First-principles data

Task: estimate the optB88-vdW result for AlCdCl5 (Immm, no. 71).
Answer: volume of the conventional unit cell (Z = 2) 356.8 Å³ and volume per atom 25.48 Å³

Task: estimate the DFT-r2SCAN result for AgZnF6 (R-3).
Answer: volume of the conventional unit cell (hexagonal axes, 24 atoms) 306.5 Å³ and volume per atom 12.77 Å³

Q: What does PET-MAD-S 1.6 (machine-learned potential) give for Ag2SrF8 (I422, no. 97)?
A: The volume of the conventional unit cell (22 atoms) is 351.9 Å³ and the volume per atom is 16.00 Å³.

Q: What does MACE-MPA-0 (machine-learned potential) give for SnSrP (P4/nmm, no. 129)?
A: The volume of the conventional unit cell is 173.2 Å³ and the number of atoms in the cell is 6.

Task: estimate the PBE+U result for VCsO3 (Pbcm, no. 57).
Answer: volume of the conventional unit cell 418.6 Å³ and number of atoms in the cell 20

Task: estimate the MACE-MPA-0 (machine-learned potential) result for stannite SnMnCu2Se4 (I-42m, no. 121).
Answer: volume of the conventional unit cell (Z = 2) 388.7 Å³ and volume per atom 24.29 Å³

Task: estimate the SevenNet-l3i5+D3(BJ) (machine-learned potential) result for H2InCl5 (P1, no. 1).
Answer: volume of the conventional unit cell 197.7 Å³ and number of atoms in the cell 8

Q: What does r2SCANh give for GeSb2O5 (Cmc21)?
A: The volume of the conventional unit cell is 459.8 Å³ and the number of atoms in the cell is 32.

Task: estimate the SevenNet-l3i5 (machine-learned potential) result for α-quartz GeO2.
Answer: volume of the conventional unit cell 129.7 Å³, number of formula units Z 3 and volume per atom 14.41 Å³

Task: estimate the WC result for HfZrO4 (P-4m2).
Answer: volume of the conventional unit cell 66.21 Å³ and number of atoms in the cell 6

Task: estimate the DFT-r2SCAN result for ordered KBaAs0.5P0.5 (P-4m2, no. 115).
Answer: volume of the conventional unit cell (6 atoms) 230.2 Å³

Task: estimate the PBE+D3(BJ) result for InGaSSe (R3m).
Answer: volume of the conventional unit cell (hexagonal axes) 300.8 Å³, number of atoms in the cell 12 and volume per atom 25.07 Å³

Q: What does r2SCAN+rVV10 give for La5Sb3Br (P63/mcm, no. 193)?
A: The volume of the conventional unit cell (18 atoms) is 543.6 Å³.

Q: What does DFT-r2SCAN give for Hf2TiZrO8 (I-4)?
A: The volume of the conventional unit cell is 262.9 Å³ and the number of formula units Z is 2.

Q: What does DFT-PBEsol give for ordered Sn0.2Si0.8C (P3m1, no. 156)?
A: The volume of the conventional unit cell is 113.9 Å³ and the number of atoms in the cell is 10.

Q: What does DFT-HSE06 give for BiAgNa2 (Cmcm, no. 63)?
A: The volume of the conventional unit cell is 445.6 Å³ and the number of atoms in the cell is 16.

Q: What does Tersoff (force field) give for low cristobalite (SiO2)?
A: The volume of the conventional unit cell (Z = 4) is 183.7 Å³.

Q: What does DFT-PBEsol give for ZnMg7Ge4 (P-43m, no. 215)?
A: The volume of the conventional unit cell is 251.0 Å³, the number of formula units Z is 1 and the volume per atom is 20.91 Å³.

Q: What does MS-PBEl give for AgPtCd2 (Pmmm, no. 47)?
A: The volume of the conventional unit cell is 70.84 Å³ and the number of atoms in the cell is 4.

Q: What does DFT-r2SCAN give for GdGaF6 (R-3)?
A: The volume of the conventional unit cell (hexagonal axes) is 363.6 Å³ and the number of atoms in the cell is 24.

Task: estimate the DFT-r2SCAN result for cubic double perovskite WMnSr2O6.
Answer: volume of the conventional unit cell 518.9 Å³ and number of atoms in the cell 40

Task: estimate the DFT (LDA) result for ordered BaS0.2Se0.8 (Immm, no. 71).
Answer: volume of the conventional unit cell 667.5 Å³ and number of atoms in the cell 20

Q: What does DFT-PBEsol give for NaCl-type ScP?
A: The volume of the conventional unit cell (8 atoms) is 144.8 Å³ and the volume per atom is 18.10 Å³.

Task: estimate the DFT-r2SCAN result for Li2CdSiSe3Te (Cm).
Answer: volume of the conventional unit cell (Z = 2) 406.9 Å³

Q: What does SevenNet-0+D3(BJ) (machine-learned potential) give for Ga4TeSe3 (Cm)?
A: The volume of the conventional unit cell is 831.7 Å³ and the number of atoms in the cell is 32.

Q: What does DFT-r2SCAN give for Cu2Pd9Fe (P4/mmm, no. 123)?
A: The volume of the conventional unit cell (Z = 1) is 170.8 Å³ and the volume per atom is 14.23 Å³.

Q: What does HSE12 give for AgAuZr2 (I4/mmm, no. 139)?
A: The volume of the conventional unit cell is 156.8 Å³ and the number of atoms in the cell is 8.

Task: estimate the DFT (LDA) result for Al2CaAs2 (R-3m, no. 166).
Answer: volume of the conventional unit cell (hexagonal axes) 335.0 Å³ and number of atoms in the cell 15

Task: estimate the DFT-PBEsol result for CdZnS2 (Pmn21).
Answer: volume of the conventional unit cell (8 atoms) 174.3 Å³

Task: estimate the PET-OMat-S+D3(BJ) (machine-learned potential) result for NiK2Cl4 (P4/mmm, no. 123).
Answer: volume of the conventional unit cell 194.6 Å³ and number of atoms in the cell 7

Q: What does rVV10 give for GeClI (Pnma, no. 62)?
A: The volume of the conventional unit cell (12 atoms) is 367.2 Å³.

Task: estimate the MS-B86bl result for TaMoIr2 (Cmmm).
Answer: volume of the conventional unit cell 120.8 Å³ and number of formula units Z 2